{"compound": "Na2NiHfO4", "space_group": "P2/c", "system": "temperature: 300", "method": "Boltzmann equation in r2SCAN+U", "remark": "without scattering by spins", "r2SCAN+U direction-averaged lattice thermal conductivity κL at 300 K [W/m·K]": 5.66, "lowest directional κL at 300 K (r2SCAN+U, phonon BTE) [W/m·K]": 4.30, "lattice thermal conductivity anisotropy κ_max/κ_min at 300 K (r2SCAN+U, BTE)": 1.67}